## intermetallic La$_2$Ag$_5$Al$_3$ (#115)
r²SCAN results
interband contribution to ε$_2$ at 0.5 eV: 62
interband contribution to ε$_2$ at 0.75 eV: 49
interband contribution to ε$_2$ at 1 eV: 36
interband contribution to ε$_2$ at 1.25 eV: 31
interband contribution to ε$_2$ at 1.5 eV: 26
interband contribution to ε$_2$ at 2 eV: 15

## CoInSn$_2$Te (cobalt indium tin telluride) (#123)
r2SCAN+rVV10 results
interband contribution to ε$_2$ at 3 eV: 25
interband contribution to ε$_2$ at 5 eV: 5.9